Computed values

r²SCAN run on Ti4NbC4 (#87) finished: energy above the convex hull = 41 meV per atom, E_coh per atom = 7.06 eV/atom, DOS at the Fermi level = 0.42 per eV per atom, unenhanced Sommerfeld coefficient γ = 8.82 mJ/(mol K²), crystal density = 5.34 g/cm^3
PBEsol+DMFT run on Ta3NbCN3 (#6) finished: γ = 8.304 mJ/(mol K²)
r²SCAN run on SrBrCl (#216) finished: mean linear expansion coefficient α at room temperature = 24.79 ppm/°C, Grüneisen γ(300 K) = 1.958, isobaric heat capacity at room temperature = 76.05 J/(mol K), standard entropy at 298.15 K = 129.06 J/(mol K)
r²SCAN run on Sr4AlGe3 (#25) finished: energy above the convex hull = 25 meV per atom, E_coh per atom = 3.43 eV/atom, DOS at the Fermi level = 0.26 per eV per atom, unenhanced Sommerfeld coefficient γ = 4.88 mJ/(mol K²), crystal density = 4.14 g/cm^3
r²SCAN+rVV10 run on ScSbS3 (#11) finished: CV,m at 50 K = 28.0 J/(mol K), CV,m at 100 K = 68.0 J/(mol K), CV,m at 200 K = 104.0 J/(mol K), CV,m at 298 K = 114.5 J/(mol K), CV,m at 600 K = 122.0 J/(mol K), CV,m at 1000 K = 123.5 J/(mol K)
r²SCAN run on Mg2Pt3Zn2 (#12) finished: energy above the convex hull = 78 meV per atom, E_coh per atom = 4.01 eV/atom, DOS at the Fermi level = 0.30 per eV per atom, unenhanced Sommerfeld coefficient γ = 4.90 mJ/(mol K²), crystal density = 11.17 g/cm^3, ΔEf with SOC = -0.628 eV/atom
r²SCAN+rVV10 run on Ba3ZrP3 (#64) finished: energy above the convex hull = 73 meV per atom, E_coh per atom = 4.60 eV/atom, DOS at the Fermi level = 0.14 per eV per atom, unenhanced Sommerfeld coefficient γ = 2.31 mJ/(mol K²), crystal density = 4.41 g/cm^3
r²SCAN run on BaLa2CoS5 (#140) finished: phonon entropy Sph(50 K) = 36.9 J/(mol K), phonon entropy Sph(100 K) = 112.5 J/(mol K), phonon entropy Sph(200 K) = 232.2 J/(mol K), phonon entropy Sph(298 K) = 313.2 J/(mol K), phonon entropy Sph(600 K) = 464.4 J/(mol K), phonon entropy Sph(1000 K) = 577.8 J/(mol K)
r²SCAN run on AgGaAl4S8 (P-42m) finished: CV,m at 50 K = 67 J/(mol K), CV,m at 100 K = 151 J/(mol K), CV,m at 200 K = 256 J/(mol K), CV,m at 298 K = 300 J/(mol K), CV,m at 600 K = 335 J/(mol K), CV,m at 1000 K = 344 J/(mol K)
r²SCAN run on Sc4ZnAl3 (R-3m) finished: energy above the convex hull = 1 meV per atom, E_coh per atom = 4.01 eV/atom, DOS at the Fermi level = 0.43 per eV per atom, unenhanced Sommerfeld coefficient γ = 8.16 mJ/(mol K²), crystal density = 3.56 g/cm^3
r²SCAN run on SrNi6Al12 (#166) finished: energy above the convex hull = 100 meV per atom, E_coh per atom = 4.30 eV/atom, DOS at the Fermi level = 0.29 per eV per atom, unenhanced Sommerfeld coefficient γ = 12.9 mJ/(mol K²), crystal density = 4.37 g/cm^3
PBEsol+DMFT run on NbCo2 (#71) finished: γ = 22.815 mJ/(mol K²) [experiment: NbCo2 (MgCu2 type, Fd-3m): Sommerfeld coefficient 18.9 mJ/(mol K²)]
r²SCAN+rVV10 run on Sr3ScP3 (#62) finished: CV,m at 50 K = 50.4 J/(mol K), CV,m at 100 K = 107.1 J/(mol K), CV,m at 200 K = 150.5 J/(mol K), CV,m at 298 K = 163.1 J/(mol K), CV,m at 600 K = 171.5 J/(mol K), CV,m at 1000 K = 173.6 J/(mol K)
r²SCAN run on La2Ag3GaAl4 (#115) finished: energy above the convex hull = 32 meV per atom, E_coh per atom = 3.81 eV/atom, DOS at the Fermi level = 0.40 per eV per atom, unenhanced Sommerfeld coefficient γ = 9.4 mJ/(mol K²), crystal density = 6.13 g/cm^3
r²SCAN run on Cr5Se8 (#12) finished: energy above the convex hull = 4 meV per atom, E_coh per atom = 3.69 eV/atom, DOS at the Fermi level = 0.29 per eV per atom, unenhanced Sommerfeld coefficient γ = 8.7 mJ/(mol K²), crystal density = 5.56 g/cm^3
r²SCAN run on SrScIn (P4/nmm) finished: energy above the convex hull = 21 meV per atom, E_coh per atom = 3.17 eV/atom, DOS at the Fermi level = 0.13 per eV per atom, unenhanced Sommerfeld coefficient γ = 0.93 mJ/(mol K²), crystal density = 4.23 g/cm^3
r²SCAN run on Rh3Bi2S2 (#12) finished: energy above the convex hull = 11 meV per atom, E_coh per atom = 4.25 eV/atom, DOS at the Fermi level = 0.30 per eV per atom, unenhanced Sommerfeld coefficient γ = 4.90 mJ/(mol K²), crystal density = 9.34 g/cm^3, ΔEf with SOC = -0.376 eV/atom
r²SCAN+U+rVV10 run on Rb3SrCr2Cl9 (P-3m1) finished: energy above the convex hull = 54 meV per atom, DOS at the Fermi level = 0.06 per eV per atom, unenhanced Sommerfeld coefficient γ = 2.2 mJ/(mol K²), crystal density = 3.09 g/cm^3
PBEsol+DMFT run on Ca2Co3Zn (#166) finished: γ = 118.44 mJ/(mol K²)
r²SCAN run on MgTiPdPt (#216) finished: energy above the convex hull = 60 meV per atom, E_coh per atom = 4.85 eV/atom, DOS at the Fermi level = 0.72 per eV per atom, unenhanced Sommerfeld coefficient γ = 6.80 mJ/(mol K²), crystal density = 9.96 g/cm^3, ΔEf with SOC = -0.792 eV/atom
r²SCAN+rVV10 run on SrNi4Bi12 (#204) finished: energy above the convex hull = 10 meV per atom, E_coh per atom = 3.19 eV/atom, DOS at the Fermi level = 0.52 per eV per atom, unenhanced Sommerfeld coefficient γ = 20.9 mJ/(mol K²), crystal density = 10.52 g/cm^3, ΔEf with SOC = -0.078 eV/atom
r²SCAN run on Sc3OsZn2 (#65) finished: energy above the convex hull = 0.0 meV per atom, E_coh per atom = 4.34 eV/atom, DOS at the Fermi level = 0.40 per eV per atom, unenhanced Sommerfeld coefficient γ = 5.58 mJ/(mol K²), crystal density = 7.10 g/cm^3, ΔEf with SOC = -0.475 eV/atom
r²SCAN+rVV10 run on TlAgTe2 (#129) finished: energy above the convex hull = 0.0 meV per atom, E_coh per atom = 2.82 eV/atom, DOS at the Fermi level = 0.41 per eV per atom, unenhanced Sommerfeld coefficient γ = 3.84 mJ/(mol K²), crystal density = 8.02 g/cm^3, ΔEf with SOC = -0.157 eV/atom [experiment: TlAgTe2 (phase not stated): formation enthalpy -71.5 kJ/mol (298 K, EMF)]
r²SCAN run on RhIrGe2 (#11) finished: energy above the convex hull = 0.0 meV per atom, E_coh per atom = 5.53 eV/atom, DOS at the Fermi level = 0.48 per eV per atom, unenhanced Sommerfeld coefficient γ = 4.52 mJ/(mol K²), crystal density = 11.87 g/cm^3, ΔEf with SOC = -0.441 eV/atom
r²SCAN run on Sc8RuAg2 (#12) finished: energy above the convex hull = 23 meV per atom, E_coh per atom = 4.28 eV/atom, DOS at the Fermi level = 0.36 per eV per atom, unenhanced Sommerfeld coefficient γ = 9.3 mJ/(mol K²), crystal density = 4.76 g/cm^3
r²SCAN+rVV10 run on amorphous Ge20Sb15Te37Se28 (remark: a learned potential made the glass) finished: phonon entropy Sph (T = 300 K) = 5.48 k_B per atom, zero-point energy (ZPE) = 22.0 meV per atom
r²SCAN run on BaCaLa2Pt (P4/mmm) finished: energy above the convex hull = 83 meV per atom, E_coh per atom = 4.01 eV/atom, DOS at the Fermi level = 0.93 per eV per atom, unenhanced Sommerfeld coefficient γ = 10.95 mJ/(mol K²), crystal density = 5.40 g/cm^3, ΔEf with SOC = -0.461 eV/atom
r²SCAN+U run on Cs3Mo4O4(PO4)3 (#1) finished: CV,m at 50 K = 125 J/(mol K), CV,m at 100 K = 221 J/(mol K), CV,m at 200 K = 367 J/(mol K), CV,m at 298 K = 460 J/(mol K), CV,m at 600 K = 580 J/(mol K), CV,m at 1000 K = 621 J/(mol K)
PET-MAD, harmonic, on a structure that the potential relaxed and DFT didn't run on BiPtS3 (#143) finished: upper edge divided by lower edge of the lowest-frequency gap in the phonon spectrum computed with a machine-learning force field (1 without a gap) = 1, vibrational zero-point energy calculated with a machine learning force field = 34.8 meV per atom, harmonic lattice entropy at 298 K from ML force field phonons = 170.0 J/(mol K)
r²SCAN run on corundum-type Tl2O3 finished: energy above the convex hull = 23 meV per atom, E_coh per atom = 3.30 eV/atom, DOS at the Fermi level = 0.04 per eV per atom, unenhanced Sommerfeld coefficient γ = 0.55 mJ/(mol K²), crystal density = 10.54 g/cm^3, ΔEf with SOC = -0.722 eV/atom [experiment: Tl2O3 (Ia-3): cohesive energy 3.12 eV per atom (heats of formation), density 10.19 g/cm³ (288 to 298 K, black form), formation enthalpy -97.5 kcal/mol (298 K)]
r²SCAN run on Y4AgZnAl2 (#166) finished: energy above the convex hull = 17 meV per atom, E_coh per atom = 3.90 eV/atom, DOS at the Fermi level = 0.72 per eV per atom, unenhanced Sommerfeld coefficient γ = 13.60 mJ/(mol K²), crystal density = 5.12 g/cm^3
r²SCAN run on MgRhGe (#62) finished: energy above the convex hull = 0.0 meV per atom, E_coh per atom = 4.28 eV/atom, DOS at the Fermi level = 0.38 per eV per atom, unenhanced Sommerfeld coefficient γ = 2.70 mJ/(mol K²), crystal density = 6.81 g/cm^3